According to a thermal average over PBEsol's bands (fitted to HSE06's, with spin-orbit coupling), chalcopyrite SnBeP2 has a holes' conductivity mass on HSE06's bands of 0.415 mₑ.
According to a thermal average over PBEsol's bands (fitted to HSE06's, with spin-orbit coupling), Y2TeSe2 (space group #71) has a holes' conductivity mass on HSE06's bands of 0.408 mₑ.
At the a thermal average over PBEsol's bands (fitted to HSE06's, with spin-orbit coupling) level, zinc-blende BeTe shows a holes' conductivity mass on HSE06's bands of 0.370 mₑ.